Computed values

According to r2SCAN meta-GGA, monoclinic BaAu₂(SO₄)₄ in C2/m has a frequency of the most intense Raman mode of 1205 cm-1, a percentage of the total Raman spectral area in the strongest line of 22, an absolute Raman scattering efficiency of the strongest line of 680 ×10⁻⁹ per cm per sr, a total Raman scattering efficiency of 3100 ×10⁻⁹ per cm per sr and a mean ε_∞ of 2.93.

At the r2SCAN meta-GGA level, tetragonal ZnAlBS₄ in I4̄ shows a frequency of the most intense Raman mode of 245 cm-1, a percentage of the total Raman spectral area in the strongest line of 55, an absolute Raman scattering efficiency of the strongest line of 340 ×10⁻⁹ per cm per sr, a total Raman scattering efficiency of 610 ×10⁻⁹ per cm per sr and a mean ε_∞ of 5.15.

According to r2SCAN meta-GGA, lanarkite (Pb₂O(SO₄)) has a frequency of the most intense Raman mode of 151 cm-1, a percentage of the total Raman spectral area in the strongest line of 28, an absolute Raman scattering efficiency of the strongest line of 200 ×10⁻⁹ per cm per sr, a total Raman scattering efficiency of 740 ×10⁻⁹ per cm per sr and a mean ε_∞ of 3.81.

According to r2SCAN meta-GGA, BaGe2O5 in Cmce has a frequency of the most intense Raman mode of 537 cm-1, a percentage of the total Raman spectral area in the strongest line of 19, an absolute Raman scattering efficiency of the strongest line of 68 ×10⁻⁹ per cm per sr, a total Raman scattering efficiency of 350 ×10⁻⁹ per cm per sr and a mean ε_∞ of 3.77.